DFT results

## TlInAt2 in R-3m
r²SCAN+rVV10 results
electron effective mass in the ab plane: 0.24 m0
electron effective mass m_e* along the c direction: 0.25 m0

## C8H7O9Tb in P-1
r²SCAN+rVV10 results
electron effective mass at 3° from [1−11]: 2.1 m0
electron effective mass at 19° from [11−1]: 3.6 m0
electron effective mass at 15° from [011]: 26 m0

## Ba2Sb2O5 in P21/c
DFT (r2SCAN) results
electron effective mass at 3° from the normal to the ab plane: 0.41 m0
effective mass m_n* for electrons 3° away from the a axis: 0.78 m0
m_e* along b: 0.93 m0

## Na2CeCdO4 in P2/m
DFT (r2SCAN) results
m_e* along b: 9.5 m0